DFT results

Co$_4$ThSi [P$\bar{6}$m2, no. 187] was studied in DFT (r2SCAN) (remark: the magnetic order is undecided), where its total magnetic moment equals 4.49 μB/formula unit.
LuAsO$_4$ [I4$_1$/amd, no. 141] was studied in DFT (r2SCAN), where its total magnetic moment equals 0.00 μB/formula unit.
Y2NiF8 [C2/m] was studied in DFT (r2SCAN) (remark: other calculations of this phase find no net moment), where its total magnetic moment equals 2.00 μB/formula unit.
Within DFT (PBE), AlCoCu2 [P4mm] is found to have a total magnetic moment of 0.14 μB/formula unit.
MnCeNaS$_3$ [Pnma, no. 62] was studied in DFT (r2SCAN), where its total magnetic moment equals 0.00 μB/formula unit.
Within MS2, AlB2-type MnB$_2$ is found to have a total magnetic moment of 0.00 μB/formula unit.
PtMn$_5$ [Cmmm, no. 65] was studied in DFT (PBEsol) (remark: doubtful; another spin order may be lower), where its total magnetic moment equals 0.93 μB/formula unit.
Pt$_4$Fe$_5$Ge [P4/m, no. 83] was studied in DFT (r2SCAN), where its total magnetic moment equals 16.35 μB/formula unit.
NdOI [P4/nmm] was studied in LDA+U (remark: other calculations of this phase find no net moment), where its total magnetic moment equals 1.00 μB/formula unit.
Within PBEsol+SOC, Ni$_3$Pd$_3$Fe$_2$ [Pm, no. 6] (remark: another spin order may be lower) is found to have a total magnetic moment of 8.36 μB/formula unit.
Cu$_2$FeLa$_8$ [C2/m, no. 12] was studied in DFT (r2SCAN), where its total magnetic moment equals 0.00 μB/formula unit.
Ni$_4$ZrAs$_2$ [P4$_2$/mnm, no. 136] was studied in r²SCAN+rVV10 (remark: the magnetic order is undecided), where its total magnetic moment equals 0.55 μB/formula unit.